First-principles data

We ran GGA-PBEsol on orthorhombic TlI and found that its unit-cell volume (8 atoms) is 295.6 Å³. When Bi$_{2}$PbO$_{4}$ [Cmcm, orthorhombic] is calculated with r²SCAN+rVV10, the cell volume V (Z = 4) is 486.9 Å³ and the volume per atom is 17.39 Å³.